Calculated properties

Formula & Case & Functional & Remark & Result & expt. \\
\hline
a-ZrO2/SiGe insulator-semiconductor interface & - & r²SCAN with hybrid band edges & a learned potential made the glass; this method failed its lab check & electron barrier 1.451 eV; hole barrier 3.116 eV & - \\
TaV2/GaN (10-10) & - & r²SCAN with HSE06 band edges & this method failed its lab check & electron barrier 0.84 eV; hole barrier 2.31 eV & - \\
Sc5Pb3/AlN (000-1) & - & r²SCAN with HSE06 band edges & this method failed its lab check & electron barrier 1.80 eV; hole barrier 3.81 eV & - \\
Li/BeTe (110) & - & r²SCAN with HSE06 band edges & this method failed a lab check: a barrier's change between two contacts on one III–V crystal; this method failed a lab check: a barrier's change between two nitrides or other such compounds on Si or Ge & electron barrier 0.357 eV; hole barrier 2.05 eV & - \\
Cu3TaS4 (100) [P-43m] covered by Zr3O (10-11) [R-3c] & - & r²SCAN+rVV10 with HSE06 band edges & this method failed a lab check: a barrier's change between two metals on one substrate & electron barrier 1.00 eV; hole barrier 1.84 eV & - \\
Pt_Ti substitutional defect at the Si(110)/C49-TiSi2(021) interface & areal density 1.19 × 10¹⁴ cm⁻² & DFT-r2SCAN & another sort of site lies lower; a nearly equal site gives another shift; an idealized interface; this method failed its lab check & electron barrier 0.37 eV; hole barrier 0.41 eV & - \\
Y5Si3/CdS (10-10) & - & r²SCAN with HSE06 band edges & this method failed its lab check & electron barrier 0.09 eV; hole barrier 2.07 eV & - \\
Cu/AlAs (001) & - & r²SCAN with HSE06 band edges & this method failed a lab check: a barrier's change between two contacts on one III–V crystal; this method failed a lab check: a barrier's change between two nitrides or other such compounds on Si or Ge & electron barrier 0.957 eV; hole barrier 1.04 eV & - \\
InI (010) [Cmcm] covered by In (110) [I4/mmm] & - & r²SCAN+rVV10 with HSE06 band edges & this method failed a lab check: a barrier's change between two metals on one substrate & electron barrier 0.919 eV; hole barrier 0.497 eV & - \\
CdTe (110) [F-43m] covered by CoGa3 (100) [P42/mnm] & - & r²SCAN+rVV10 with HSE06 band edges & this method failed a lab check: a barrier's change between two metals on one substrate & electron barrier 0.28 eV; hole barrier 1.01 eV & - \\
a-Zr0.6Ti0.4O1.22N0.52/GaN insulator-semiconductor interface & - & r²SCAN with hybrid band edges & a learned potential made the glass; this method failed a lab check: barrier for electrons & electron barrier 0.39 eV & - \\
α-FeSi2/ZnO (10-10) & - & r²SCAN with HSE06 band edges & this method failed its lab check & electron barrier -0.05 eV; hole barrier 2.55 eV & - \\
SnS (100) [Pnma] covered by Ti2AlC (0001) [P63/mmc] & - & r²SCAN+rVV10 with HSE06 band edges & this method failed a lab check: a barrier's change between two metals on one substrate & electron barrier 0.550 eV; hole barrier 0.679 eV & - \\
HfS2 (0001) [P-3m1] covered by Nb2C (201) [Pnma] & - & r²SCAN+rVV10 with HSE06 band edges & this method failed a lab check: a barrier's change between two metals on one substrate & electron barrier 0.22 eV; hole barrier 1.62 eV & - \\
monolayer InSe in contact with NbS2 & - & r²SCAN+rVV10 with HSE06 band edges & this method failed a lab check: a barrier's change between two contacts, against spectra & electron barrier 1.814 eV; hole barrier 0.598 eV & - \\
a-Hf0.8Si0.2O2/Ge insulator-semiconductor interface & - & r²SCAN with hybrid band edges & a learned potential made the glass; this method failed its lab check & electron barrier 2.839 eV; hole barrier 3.141 eV & - \\
Cu2HgSiTe4 (001) [I-42m] covered by NbRu (101) [P4/mmm] & - & r²SCAN+rVV10 with HSE06 band edges & this method failed a lab check: a barrier's change between two metals on one substrate & electron barrier 0.46 eV; hole barrier 0.23 eV & - \\
WN on AlGaAs2(001) & - & r²SCAN with HSE06 band edges & this method failed its lab check & electron barrier 0.62 eV; hole barrier 1.12 eV & - \\
4H SiC (11-20) covered by Zr2Ni (101) [I4/mcm] & - & r²SCAN+rVV10 with HSE06 band edges & this method failed a lab check: a barrier's change between two metals on one substrate & electron barrier 1.48 eV; hole barrier 1.66 eV & - \\
I41/amd Sn(100) on Pnma CaSc2O4(100) & - & r²SCAN+rVV10 with HSE06 band edges & this method failed a lab check: a barrier's change between two metals on one substrate & electron barrier 2.29 eV; hole barrier 2.90 eV & - \\
TiO2 (100) [P42/mnm] covered by TiN (100) [Fm-3m] & - & r²SCAN+rVV10 with HSE06 band edges & this method failed a lab check: a barrier's change between two metals on one substrate & electron barrier 0.465 eV; hole barrier 2.91 eV & - \\
NbB2/Ga2AsP (001) & - & r²SCAN with HSE06 band edges & this method failed a lab check: a barrier's change between two contacts on one III–V crystal; this method failed a lab check: a barrier's change between two nitrides or other such compounds on Si or Ge & electron barrier 0.776 eV; hole barrier 1.03 eV & - \\
amorphous Dy0.6Al0.4O0.91N0.39 on monolayer MoSe2 & - & r²SCAN with hybrid band edges & a learned potential made the glass; this method failed its lab check; 4f levels left out & electron barrier 2.353 eV; hole barrier -0.049 eV & - \\
ZnSiO3 (110) [C2/c] covered by MoTe2 (001) [P21/m] & - & r²SCAN+rVV10 with HSE06 band edges & this method failed a lab check: a barrier's change between two metals on one substrate & electron barrier 1.68 eV; hole barrier 3.87 eV & - \\
Ag(111) on TiO2(101) (anatase structure) & - & r²SCAN+rVV10 with HSE06 band edges & - & electron barrier 0.201 eV & Ag on TiO2: Schottky barrier for electrons = 0.9 eV (film, approximate, after annealing in air at 250 C, I-V) \\
VIr on AlGaN2(10-10) & - & r²SCAN with HSE06 band edges & this method failed its lab check & electron barrier 1.83 eV; hole barrier 2.35 eV & - \\
VSi2/AlSb (110) & - & r²SCAN with HSE06 band edges & this method failed a lab check: a barrier's change between two contacts on one III–V crystal; this method failed a lab check: a barrier's change between two nitrides or other such compounds on Si or Ge & electron barrier 0.760 eV; hole barrier 0.811 eV & - \\
AgMg(110) on HfO2(210) (polar orthorhombic hafnia structure) & - & r²SCAN+rVV10 with HSE06 band edges & - & electron barrier 1.77 eV & - \\
BaH2 (001) [Pnma] covered by Al (110) [Fm-3m], lattice match 3 & - & r²SCAN+rVV10 with HSE06 band edges & this method failed a lab check: a barrier's change between two metals on one substrate & electron barrier 0.861 eV; hole barrier 3.02 eV & - \\
Zn(0001) on ScN(001) (rock salt structure) & - & r²SCAN+rVV10 with HSE06 band edges & - & electron barrier -0.27 eV & - \\
CaBr2 (110) [Pnnm] covered by NiSi2 (110) [Fm-3m] & - & r²SCAN+rVV10 with HSE06 band edges & this method failed a lab check: a barrier's change between two metals on one substrate & electron barrier 2.31 eV; hole barrier 3.58 eV & - \\
NiSi/CdZnTe2 (001) & - & r²SCAN with HSE06 band edges & this method failed a lab check: a barrier's change between two contacts on one III–V crystal; this method failed a lab check: a barrier's change between two nitrides or other such compounds on Si or Ge & electron barrier 0.89 eV; hole barrier 0.59 eV & - \\